DFT results

Compound, Symmetry, Theory, Result
rock salt zirconium carbide, -, PET-OMAD-S (machine-learned potential), unit cell volume 101.7 Å³; number of atoms in the cell 8; volume per atom 12.72 Å³
Sc4Ta4Sn3Ge, "I4mm, tetragonal", DFT (PBEsol), unit cell volume (24 atoms) 487.3 Å³